Calculated properties

Task: estimate the PET-MAD-S 1.6 (machine-learned potential) result for Ta2MoLi in P4/mmm.
Answer: min. optical phonon freq. at Γ (imag. as negative) 85.22 cm-1

Task: estimate the r2SCAN meta-GGA result for the interface between NiB and Ga₂AsSb(001).
Answer: interface energy 0.85 J/m²

Task: estimate the r2SCAN+rVV10 result for C22H28N6O8Zn in P-1.
Answer: shear modulus G 8.2 GPa, Young's modulus 22.0 GPa, Poisson's ratio 0.34, density 1.71 g/cm3, B 17.1 GPa and universal anisotropy index (5G_V/GR + KV/KR − 6) 23

Task: estimate the r2SCAN+rVV10 result for Sb(0001) on top of MgTiO₃(101̄4).
Answer: film–substrate separation 2.25 Å

Q: What does r2SCAN meta-GGA give for AuCuF₄ in I4/mcm, #140?
A: The P(EF) is -100 %.

Task: estimate the rev-vdW-DF2 result for VMo2TaO8 in P3m1.
Answer: mean atomic volume 11.5 A^3/atom

Q: What does r2SCAN+rVV10 give for the (100) orthorhombic cesium calcium iodide surface in Pnma, #62 (top layer 2 I, then Cs, from the bulk band edges)?
A: The surface electron affinity χ is 2.61 eV.

Q: What does r2SCAN meta-GGA give for Co₂ZrB₂ in I4/mmm, #139?
A: The Zr-site Vzz is -7.26 ×10²¹ V/m², the η of the EFG at Zr is 0.00, the magnitude of the Zr quadrupole coupling constant is 30.9 MHz, the position of the highest-frequency peak in the zirconium NQR spectrum is 9.27 MHz, the Co-site Vzz is 0.80 ×10²¹ V/m² and the η of the EFG at Co is 0.00.